Computed values

With r2SCAN + SOC, we obtain for VCoPt2 (space group P4/mmm, tetragonal) an orbital moments (spins along c, Co) of 0.085 μB and an orbital moments (spins along c, Pt) of 0.040 μB.
With r2SCAN + SOC, we obtain for La2Ru3Al (space group P6_3/mmc, hexagonal) an orbital moments (spins along c, La) of -0.002 μB.
Calculations on CaCrRuP2 (space group I-4m2, tetragonal) with r2SCAN + SOC yield an orbital moments (spins along a, Ru) of -0.006 μB.
Calculations on FeRh5Ir2 (space group I4/mmm, tetragonal) with r2SCAN + SOC yield an orbital moments (spins along [0 1 −0.05], Ir) of 0.002 μB.
Calculations on ScFe2BC (space group Cmcm, orthorhombic) with r2SCAN + SOC yield an orbital moments (spins along b, Fe) of 0.046 μB.
Calculations on VFeAu (space group I4mm, tetragonal) with r2SCAN + SOC yield an orbital moments (spins along a, Au) of -0.009 μB.
Calculations on MnIrGe (space group Pnma, orthorhombic) with r2SCAN + SOC yield an orbital moments (spins along c, Ir) of 0.020 μB and an orbital moments (spins along a, Ge) of 0.004 μB.
Calculations on CuMnSnSe4 (space group Imma, orthorhombic) with r2SCAN + SOC yield an orbital moments (spins along c, Cu) of 0.007 μB and an orbital moments (spins along a, Cu) of 0.005 μB.
Calculations on Sc2Fe3Si (space group R-3m, rhombohedral) with r2SCAN + SOC yield an orbital moments (spins along c, Sc) of -0.004 μB and an orbital moments (spins along a, Sc) of -0.001 μB.
Calculations on Cr2C (space group P-3m1, trigonal) with r2SCAN + SOC yield an orbital moments (spins along [0.50 1 0.03], Cr) of -0.007 μB.
Calculations on V5Mo4Ni (space group P4/mmm) with r2SCAN + SOC yield an orbital moments (spins along c, Ni) of 0.023 μB and an orbital moments (spins along a, Ni) of 0.020 μB.
With r2SCAN + SOC, we obtain for Sr2Mn2CuAs2O2 (space group I-4m2, tetragonal) an orbital moments (spins along a, As) of 0.003 μB.
Calculations on HfMnRuAl (space group F-43m, cubic) with r2SCAN + SOC yield an orbital moments (spins along a, Hf) of -0.014 μB, an orbital moments (spins along a, Mn) of -0.009 μB and an orbital moments (spins along a, Ru) of 0.009 μB.
With r2SCAN + SOC, we obtain for Ti2CoNiPt2Al2 (space group P-4m2) an orbital moments (spins along a, Ti) of 0.008 μB.
Calculations on VCo9Al2 (space group P4/mmm, tetragonal) with r2SCAN + SOC yield an orbital moments (spins along a, V) of -0.015 μB.
Calculations on LaCo4Ga8 (space group I4/mmm) with r2SCAN + SOC yield an orbital moments (spins along c, Co) of 0.061 μB and an orbital moments (spins along a, Co) of 0.068 μB.
Calculations on ScCoRuAl (space group F-43m, cubic) with r2SCAN + SOC yield an orbital moments (spins along [110], Ru) of 0.000 μB.
Calculations on Ta4Mn3Co (space group Pmmm, orthorhombic) with r2SCAN + SOC yield an orbital moments (spins along a, Co) of 0.089 μB.
With r2SCAN + SOC, we obtain for ScZrFeIr (space group F-43m) an orbital moments (spins along c, Ir) of 0.024 μB.
With r2SCAN + SOC, we obtain for Co2TaAl (space group Fm-3m) an orbital moments (spins along a, Co) of 0.047 μB, an orbital moments (spins along a, Ta) of 0.006 μB and an orbital moments (spins along a, Al) of -0.003 μB.
With r2SCAN + SOC, we obtain for Nb2Co2Zn (space group P4/mbm, tetragonal) an orbital moments (spins along c, Nb) of 0.003 μB, an orbital moments (spins along a, Nb) of 0.000 μB and an orbital moments (spins along a, Co) of 0.034 μB.
With r2SCAN + SOC, we obtain for CaCoPdSi2 (space group I-4m2, tetragonal) an orbital moments (spins along [1 −1 0], Co) of 0.049 μB.
Calculations on CaMn2Si2C (space group P4/mmm, tetragonal) with r2SCAN + SOC yield an orbital moments (spins along a, C) of 0.000 μB.
Calculations on AgMgF6 (space group P-1) with r2SCAN + SOC yield an orbital moments (spins along [−0.66 1 −0.65], Ag) of 0.006 μB and an orbital moments (spins along [1 0 −0.81], Ag) of 0.073 μB.